| crystal | symmetry | theory | D(EF) with spin-orbit interaction [per eV per atom] |
|---|---|---|---|
| FePd12Bi3 | P4/mmm | DFT-r2SCAN | 0.47 |
| GdAu | Pm-3m | DFT-r2SCAN | 0.51 |
| intermetallic Sc₅Pd₂Pt | I4/mcm | DFT-r2SCAN | 1.01 |
| cesium copper uranium sulfide CsCuUS₄ | P2₁/m | r2SCAN+rVV10 | 0.27 |